| Crystal | Symmetry | Method | Result |
|---|---|---|---|
| MnCr2TaO8 | Cmmm | r2SCAN+U shifted to the HSE06 gap | long-wavelength index of refraction 3.21; ion-clamped dielectric constant 10.3; n at 589 nm 2.37; birefringence Δn at long wavelengths 1.352; optical birefringence at 589 nm 1.215; direct absorption onset at α = 1 μm⁻¹ 1.02 eV |
| PtSnSb | P2/m | DFT-r2SCAN | mean Bader effective charge Q_B of Pt -1.06 e; mean Bader effective charge Q_B of Sn 0.61 e; mean Bader effective charge Q_B of Sb 0.45 e |